First-principles data

[a learned potential, on slabs that it relaxed and DFT didn't] Sc2CF2 (P-3m1): area-weighted surface energy of the Wulff shape (MLIP-relaxed slabs, no DFT relaxation) = 0.42 J m-2, surface area share of the dominant form in the equilibrium morphology (slabs relaxed by ML potential, not DFT) = 77 %, Wulff shape flatness (MLIP-relaxed slabs, no DFT relaxation) = 6.88, equilibrium morphology elongation (slabs optimised with an ML potential, not with DFT) = 1, Wulff shape sphericity (MLIP-relaxed slabs, no DFT relaxation) = 0.52